DFT results

Compound  Space group  System  Method  Remark  Result
Ho2RuIr3  P63/mmc  -  r2SCAN meta-GGA  -  modulus of rigidity (G) 80 GPa; modulus of elasticity 212 GPa
Ho2RhGe2  C2/m  -  r2SCAN meta-GGA  metallic, and in good metals electrons carry most of the heat  bulk/shear modulus ratio 1.85; speed of sound (longitudinal) 4.38 km s⁻¹; v_t 2.45 km s⁻¹; average speed of sound 2.73 km s⁻¹; Debye temperature 298 K; minimum lattice thermal conductivity κ_min 0.70 W/(m K)
KRbNaBiF6  F-43m  on the lattice of KRbNaInF6  r2SCAN meta-GGA  without LO-TO splitting  ω_max(Γ) 560 cm^-1
BaCu2F8  C2  absolute temperature 300 K  r2SCAN meta-GGA  -  percentage ratio of third-order to harmonic forces under classical thermal sampling 19; percentage share of four-phonon interactions in the scattering of heat-conducting phonons 29; coherences' conductivity κ_C as a percentage of total lattice thermal conductivity 36
ordered In1.5Ga0.5O3  Ia-3  substitutional tin on the indium site  HSE06 hybrid DFT  further charges may be stable  (+/0) donor level above the valence band 2.72 eV; donor ionization energy (+/0) 0.02 eV
CaFe2C2  Fddd  -  r2SCAN meta-GGA  -  Fe–C nearest-neighbor distance 1.89 angstrom; Ca–C nearest-neighbor distance 2.66 angstrom
Fm-3m Al(111) on Pmmn Cu3Al(001), fit 2  -  -  r²SCAN+rVV10  -  work of separation 2.63 J m⁻²; shortest interatomic distance across the interface 2.43 angstrom; contact potential across the interface -0.664 eV
CdGeAsP  Cc  (110) surface, ending in half a plane of As over Cd and P, from the bulk band edges  HSE06 hybrid DFT  -  surface ionisation energy 4.88 eV
ordered MgSe0.6S0.4  R-3m  -  r2SCAN meta-GGA  -  formation energy -1.53 eV atom⁻¹
Cu5Mn2(PO4)4(OH)2  P-1  -  r²SCAN+U  -  hull distance 2 meV per atom; calculated density 4.26 g cm⁻³
Fe4B3  C2/c  -  r2SCAN meta-GGA  -  C44 140 GPa; C55 122 GPa; C66 165 GPa; C15 32.3 GPa; C25 -1.3 GPa; C35 17.0 GPa
SrGa4  I4/mmm  -  r2SCAN meta-GGA  -  DOS at the Fermi level 0.18 per eV per atom
TlCoSbF6  P3  -  r²SCAN+U shifted to the HSE06 gap  -  refractive index n (λ → ∞) 1.68; high-frequency dielectric constant ε_∞ 2.82; refractive index n (λ = 589 nm) 1.71; double refraction at long wavelengths 0.056; 589 nm birefringence 0.063; V_d 34
Ti3B4(001) [Immm] deposited on NiSb(10-10) [P6_3/mmc]  -  -  r²SCAN+rVV10  -  work of separation 2.33 J m⁻²; shortest interatomic distance across the interface 2.55 angstrom; contact potential across the interface -0.955 eV
Ti2Mn3Co  R-3m  -  r2SCAN meta-GGA  -  volume-specific absorption cross-section σ_abs/V of a small sphere in H₂O (400–700 nm) 14 μm²/μm³; volume-specific absorption cross-section σ_abs/V of a small sphere in H₂O (700–1350 nm) 4.7 μm²/μm³
LaSc3Ga4  Pmma  -  r2SCAN meta-GGA  -  average Bader volume of La 23.3 Å³; average Bader volume of Sc 12.9 Å³; average Bader volume of Ga 25.9 Å³
Hf3Pd4As4  Pm  holes  HSE06 with spin–orbit coupling  -  S (600 K, doping 1e+18 cm⁻³) -7 uV/K; S (600 K, doping 1e+19 cm⁻³) -6 uV/K; S (600 K, doping 1e+20 cm⁻³) 3 uV/K; S (600 K, doping 1e+21 cm⁻³) 35 uV/K
Sc6IrAg5  Immm  -  r2SCAN meta-GGA  -  wavelength of the dip in R(λ) 480 nm; minimum reflectance of the dip 33 %
YBi2InO6  P2_1/c  conduction-band electrons  r²SCAN with spin–orbit coupling  -  peak thermoelectric power factor per relaxation time at 300 K 11 ×10¹⁰ W/(m K² s); peak thermoelectric power factor per relaxation time at 600 K 19 ×10¹⁰ W/(m K² s); peak thermoelectric power factor per relaxation time at 900 K 24 ×10¹⁰ W/(m K² s)
ordered CaMgGe0.5Si0.5  P4mm  -  r2SCAN meta-GGA  -  one-dimensional rms displacement of Ca atoms at 0 K 0.056 angstrom; one-dimensional rms displacement of Mg atoms at 0 K 0.057 angstrom; one-dimensional rms displacement of Ge atoms at 0 K 0.044 angstrom; one-dimensional rms displacement of Si atoms at 0 K 0.055 angstrom
Be(0001) [P6_3/mmc] deposited on AlGaN2(010) [Pmc2_1] [wurtzite (10-10)]  -  -  r²SCAN+rVV10  this method failed a lab check: work of separation  work of separation 1.95 J m⁻²
Au3In2Si  Cmcm  -  r2SCAN meta-GGA  -  spectral extent of optical hyperbolicity 0.00 eV; interband ε_2 averaged over 800–2500 nm 57
La2PtAl3  P6_3/mmc  -  r2SCAN meta-GGA  -  average volume per atom 21.3 A^3/atom
Cs2CaU2O7  I4/mmm  -  r²SCAN+U  -  electron DOS effective mass 11 m_0; conduction-band effective DOS at 300 K 9.3e+20 per cm³; energy difference from the first conduction band to the next with the same spin 0.00 eV; hole DOS mass m_dh 39 m_0; valence band effective density of states N_v at 300 K 6.2e+21 per cm³; energy separation to the next valence band of the same spin 0.00 eV